First-principles data

schaurteite (Ca3Ge(SO4)2(OH)6·3H2O) by r2SCAN => mean Ca on-site force constant 122 N/m, mean Ge on-site force constant 476 N/m, mean H on-site force constant 271 N/m, mean S on-site force constant 1265 N/m, mean O on-site force constant 414 N/m
ScAsO4 (No. 63) by r2SCAN => mean Sc on-site force constant 231 N/m, mean As on-site force constant 792 N/m, mean O on-site force constant 270 N/m
Hg2SiTe4 (No. 82) by r2SCAN+rVV10 => mean Hg on-site force constant 59 N/m, mean Si on-site force constant 176 N/m, mean Te on-site force constant 104 N/m
Na3Li3In2F12 (Ia-3d) by r2SCAN => mean Na on-site force constant 39 N/m, mean Li on-site force constant 89 N/m, mean In on-site force constant 376 N/m, mean F on-site force constant 106 N/m
MgB4 (No. 62) by r2SCAN => mean Mg on-site force constant 96 N/m, mean B on-site force constant 331 N/m
K2ZrGe2O7 (No. 15) by r2SCAN => mean K on-site force constant 41 N/m, mean Zr on-site force constant 353 N/m, mean Ge on-site force constant 595 N/m, mean O on-site force constant 245 N/m
CsTbZnSe3 (No. 63) by r2SCAN+rVV10 => mean Cs on-site force constant 29 N/m, mean Tb on-site force constant 121 N/m, mean Zn on-site force constant 93 N/m, mean Se on-site force constant 101 N/m
Cu2In2SeS3 (No. 5) by r2SCAN => mean Cu on-site force constant 56 N/m, mean In on-site force constant 146 N/m, mean Se on-site force constant 132 N/m, mean S on-site force constant 139 N/m
Mn(H2PO2)2 (No. 148) by r2SCAN => mean Mn on-site force constant 139 N/m, mean H on-site force constant 148 N/m, mean P on-site force constant 907 N/m, mean O on-site force constant 336 N/m
Mn4SiO4(TeO3)Br2 (No. 11) by r2SCAN+U+rVV10 => mean Mn on-site force constant 136 N/m, mean Si on-site force constant 699 N/m, mean O on-site force constant 244 N/m, mean Te on-site force constant 413 N/m, mean Br on-site force constant 57 N/m
1T-Ta2CS2 (No. 164) by r2SCAN+rVV10 => mean Ta on-site force constant 257 N/m, mean C on-site force constant 256 N/m, mean S on-site force constant 183 N/m
CoFeTa4O12 (No. 65) by r2SCAN+U => mean Co on-site force constant 147 N/m, mean Fe on-site force constant 141 N/m, mean Ta on-site force constant 447 N/m, mean O on-site force constant 227 N/m
Sr2LaNbN4 (No. 31) by r2SCAN => mean Sr on-site force constant 128 N/m, mean La on-site force constant 171 N/m, mean Nb on-site force constant 527 N/m, mean N on-site force constant 181 N/m
La4N2Se3 (No. 15) by r2SCAN+rVV10 => mean La on-site force constant 151 N/m, mean N on-site force constant 143 N/m, mean Se on-site force constant 78 N/m
H9Si3N (No. 2) by r2SCAN+rVV10 => mean N on-site force constant 447 N/m, mean H on-site force constant 118 N/m, mean Si on-site force constant 501 N/m
Ca2ScTaO6 (P21/c) by r2SCAN => mean Ca on-site force constant 121 N/m, mean Sc on-site force constant 264 N/m, mean Ta on-site force constant 495 N/m, mean O on-site force constant 195 N/m
mohite (Cu2SnS3) by r2SCAN => mean Cu on-site force constant 60 N/m, mean Sn on-site force constant 187 N/m, mean S on-site force constant 137 N/m
Er3Al5O12 (Ia-3d) by r2SCAN => mean Er on-site force constant 254 N/m, mean Al on-site force constant 397 N/m, mean O on-site force constant 261 N/m
Na2Ca3B5O8(SO4)2(OH)2Cl (No. 15) by r2SCAN => mean Na on-site force constant 40 N/m, mean Ca on-site force constant 111 N/m, mean H on-site force constant 274 N/m, mean B on-site force constant 590 N/m, mean S on-site force constant 1267 N/m, mean Cl on-site force constant 58 N/m
Rb2(OH)Br (P21/m) by r2SCAN+rVV10 => mean Rb on-site force constant 38 N/m, mean O on-site force constant 303 N/m, mean H on-site force constant 274 N/m, mean Br on-site force constant 29 N/m
LaMg3As3 (R-3) by r2SCAN+rVV10 => mean La on-site force constant 103 N/m, mean Mg on-site force constant 85 N/m, mean As on-site force constant 111 N/m
Bi2NiInO6 (No. 7) by r2SCAN+U => mean Bi on-site force constant 202 N/m, mean Ni on-site force constant 172 N/m, mean In on-site force constant 244 N/m, mean O on-site force constant 135 N/m
CdIn4P4S (No. 160) by r2SCAN+rVV10 => mean Cd on-site force constant 89 N/m, mean In on-site force constant 149 N/m, mean P on-site force constant 168 N/m, mean S on-site force constant 119 N/m
AuSiAs (No. 5) by r2SCAN => mean Au on-site force constant 174 N/m, mean Si on-site force constant 200 N/m, mean As on-site force constant 192 N/m